Calculated properties

## HfSiSe [P4/nmm, no. 129]
DFT (r2SCAN) results
high-energy cut-off of the phonon spectrum: 51 meV

## NaCl-type SnAs
DFT (r2SCAN) results
high-energy cut-off of the phonon spectrum: 19 meV

## Hf₃Cu₄Si₂ [P6̄2m, no. 189]
PBEsol+SOC results
high-energy cut-off of the phonon spectrum: 48 meV

## ordered ScSe₀.₇₅S₀.₂₅ [Cmmm, no. 65]
DFT (r2SCAN) results
high-energy cut-off of the phonon spectrum: 45 meV